First-principles data

| compound | symmetry | theory | result |
|---|---|---|---|
| Zr3S | No. 63 | PET-MAD-S 1.6 (machine-learned potential) | cell volume V (Z = 4) 315.3 Å³ |
| YZnNi4 | No. 65 | DFT (PBEsol) | unit cell volume (Z = 2) 162.3 Å³ |